Simulation summary

LiTlTiF6 in P312, +1.5% biaxial strain in the (0001) plane; LDA; theoretical direct band gap 3.724 eV
BaSr2MgAs2O in I4mm; DD-r2SCANH; theoretical direct band gap 2.019 eV
tetragonal Sc₂GaN₃ in I4/mmm, ε_biax = +1% in the (001) plane; HSE06; theoretical direct band gap 1.595 eV; total energy per atom referenced to zero strain 2.345 meV per atom; average in-plane stress (σ_xx + σ_yy)/2 (tensile > 0) 3.515 GPa
monoclinic Ga₃AlN₂P₂ in Cm, +1.5% [010] uniaxial strain, lateral dimensions fixed; HSE06; theoretical direct band gap 0.924 eV; total energy per atom referenced to zero strain 2.494 meV per atom; longitudinal stress in uniaxial tension (+) or compression (−) 3.429 GPa
monoclinic Na₂Ga₂O₂SSe in Pm, ε_biax = +2% in the (001) plane, all other strains zero; evGW0@r2SCAN; theoretical direct band gap 4.507 eV
tetragonal NaInSnO₄ in I-4, lattice parameters set to NaInGeO₄ values; HSE06; theoretical direct band gap 3.528 eV
orthorhombic phosphorus trioxide in Fdd2; HISS; theoretical direct band gap 5.957 eV
Ba2MgBi2 in Cmc21, -1.6% uniaxial strain along [010]; PBEsol; theoretical direct band gap 0.523 eV